Computed values

cubic rhodium nickel copper silicide (RhNiCuSi) (F-43m, No. 216) by DFT-r2SCAN -> volume of the conventional unit cell 187.1 Å³, number of formula units Z 4
cubic hafnium nitride (Hf3N4) (I-43d, No. 220) by DFT-PBEsol -> unit cell volume 425.2 Å³, number of atoms in the cell 28
monoclinic lutetium iron tantalum oxide (Lu12FeTa3O28) (C2, No. 5) by DFT-r2SCAN -> unit cell volume (88 atoms) 1098 Å³
orthorhombic ZnInNO (Pca2_1, No. 29) by MACE-MPA-0 (machine-learned potential) -> conventional cell volume 228.4 Å³, number of atoms in the cell 16